Ni2Pt [P-3m1, trigonal] by DFT (LDA) (remark: another spin order may be lower) -> total spin moment 1.53 μB per formula unit
Fe3Si [Pm-3m] by LAK -> total spin moment 8.04 μB per formula unit
Ca2Ta2O7 [P2_1/c, monoclinic] by DFT-r2SCAN -> total spin moment 0.00 μB per formula unit
half-Heusler HfPtGe [F-43m, cubic] by DFT-r2SCAN -> total spin moment 0.00 μB per formula unit
Heusler TiCo2Al [Fm-3m, cubic] by AM05+SOC -> total spin moment 0.84 μB per formula unit
Mn2AlIn3 [Fmmm, orthorhombic] by AM05 (remark: another spin order may be lower) -> total spin moment 4.42 μB per formula unit
Rh2O3 [Pbcn] by DFT-r2SCAN -> total spin moment 0.00 μB per formula unit
FeCoPd3Ge3 [P-31m, trigonal] by DFT-r2SCAN -> total spin moment 0.00 μB per formula unit
LiCaTl [P-6m2] by DFT-r2SCAN -> total spin moment 0.00 μB per formula unit
Na4Mg3Sb2O10 [C2/m, monoclinic] by DFT-r2SCAN -> total spin moment 0.00 μB per formula unit
KZnSb [P-6m2, hexagonal] by DFT-HSE06 -> total spin moment 0.00 μB per formula unit
Gd3Lu5Sc2H10O10 [P-4m2, tetragonal] by DFT-HSE06 -> total spin moment 0.00 μB per formula unit
Fe2Co3 [I4/mmm, tetragonal] by DFT-PBEsol -> total spin moment 10.34 μB per formula unit
Sr3Sc2O7 [I4/mmm] by DFT-r2SCAN (remark: the magnetic order is undecided) -> total spin moment 2.00 μB per formula unit
Ba3SnSi3Se [Cc, monoclinic] by r2SCAN+rVV10 -> total spin moment 0.00 μB per formula unit
Zn7Fe22O40 [P1, triclinic] by r2SCAN+U -> total spin moment 80.00 μB per formula unit